Computed values

r2SCAN+U run on Ba2CaCuNi2F14 (space group Cc) finished: hole effective mass along b = 10 m_0, hole effective mass along a = 18 m_0
r2SCAN meta-GGA run on CaCdSnO4 (space group Imma) finished: hole effective mass along b = 1.0 m_0, hole effective mass along the c axis = 7.0 m_0, hole effective mass along a = 9.4 m_0